| Compound | Symmetry | Functional | Conduction-band effective mass [m0] |
|---|---|---|---|
| BiClO$_{2}$Pb | #63 | r2SCAN+rVV10 | 0.34 |